DFT results

## La5V2O12 (C2)
PBEsol+U results
remark: without LO-TO splitting
highest Γ-point phonon frequency: 738 1/cm

## Co<sub>4</sub>Ni<sub>2</sub>Al<sub>5</sub>In (I4/mmm, No. 139)
r²SCAN results
ρ<sub>calc</sub>: 6.928 g/cm³
nearest-neighbor distance averaged over all atoms: 2.469 Å
a-axis length: 4.037 Å
c lattice constant: 17.73 Å
average distance from Al to its 8 nearest neighbors: 2.487 Å
average distance from In to its 8 nearest neighbors: 2.582 Å

## TaBO4 (I41/amd)
r²SCAN results
rms thermal displacement of Ta atoms parallel to c at 298 K: 0.040 Å
√⟨u_⊥c²⟩ of Ta at 298 K: 0.043 Å
rms thermal displacement of B atoms parallel to c at 298 K: 0.051 Å
√⟨u_⊥c²⟩ of B at 298 K: 0.058 Å
rms thermal displacement of O atoms parallel to c at 298 K: 0.053 Å
√⟨u_⊥c²⟩ of O at 298 K: 0.064 Å

## KAc<sub>2</sub>NbO<sub>6</sub> (C2/m, No. 12)
r²SCAN results
energy above the convex hull: 0.0 meV atom⁻¹
cohesive energy: 6.41 eV/atom
ρ<sub>calc</sub>: 6.68 g/cm³
formation energy E<sub>f</sub> calculated with spin–orbit coupling (SOC): -3.268 eV/atom

## YbCrTeO6 (P-31c)
r2SCAN+U shifted to the HSE06 gap results
long-wavelength refractive index: 1.93
optical permittivity ε<sub>opt</sub>: 3.73
index of refraction at 589 nm: 1.98
long-wavelength birefringence: 0.074
birefringence at a wavelength of 589 nm: 0.094
Abbe number: 22

## Sc5CoIr4 (P4/mmm)
r2SCAN + SOC results
orbital moment μ<sub>L</sub> of Co for spins parallel to the c axis: 0.040 μB
orbital moment of Co for a-axis magnetisation: 0.038 μB

## Hg3BiI3 (Pm)
r2SCAN+rVV10 results
optical reflectance for 589 nm light: 30.79 %
index of refraction at 589 nm: 3.154
k at 589 nm: 0.986
index of refraction at 193 nm: 1.601
k at 193 nm: 1.632

## SbSe2 (C2/m)
r2SCAN+rVV10 results
elastic constant C<sub>44</sub>: 14.3 GPa
elastic constant C<sub>55</sub>: 14.0 GPa
elastic constant C<sub>66</sub>: 11.4 GPa
elastic constant C<sub>15</sub>: 9.7 GPa
elastic constant C<sub>25</sub>: 2.4 GPa
elastic constant C<sub>35</sub>: 11.0 GPa

## Ag<sub>5</sub>CuF<sub>8</sub> (Cm, No. 8)
r2SCAN+U results
average atomic basin volume of silver from Bader analysis: 16.9 Å³
average atomic basin volume of copper from Bader analysis: 9.7 Å³
average atomic basin volume of fluorine from Bader analysis: 12.2 Å³

## Ba<sub>2</sub>GaF<sub>8</sub> (P-1, No. 2)
r²SCAN results
ρλ along the worst axis: 229 ×10⁻¹⁶ Ω m²
current spin polarization: -100 %

## CrAsO<sub>4</sub> (chromium arsenate) (Pnma, No. 62), at T = 600 K
r2SCAN+U results
percentage ratio of third-order to harmonic forces under classical thermal sampling: 21
Γ<sub>4ph</sub> as a percentage of Γ<sub>total</sub> for heat-carrying phonons: 6
percentage of κ<sub>lat</sub> carried by phonon coherences: 7

## KTlTe<sub>5</sub> (Cm, No. 8)
r2SCAN+rVV10 results
K-site V<sub>zz</sub>: -0.74 ×10²¹ V/m²
K quadrupolar asymmetry parameter η<sub>Q</sub>: 0.50
absolute value of the nuclear quadrupole coupling constant of potassium: 1.08 MHz
highest nuclear quadrupole resonance frequency of potassium: 0.561 MHz
Tl-site V<sub>zz</sub>: 7.54 ×10²¹ V/m²
Tl quadrupolar asymmetry parameter η<sub>Q</sub>: 0.94